First-principles data

Formula, Space group, Theory, Spin polarisation of current [%]
Rb2Pu2Br7, No. 65, r2SCAN+U, 100
K3Ce3PuSe8, No. 166, r2SCAN+rVV10, 100
K4AgPu3S8, No. 12, r2SCAN+rVV10, 100
UZrSe4, No. 12, r2SCAN+rVV10, 100
BaNbV2O8, No. 164, r2SCAN+U, 100
Ce2CuS4, P21/m, r²SCAN, 1
Mg6CrVO8, No. 123, r2SCAN+U, 100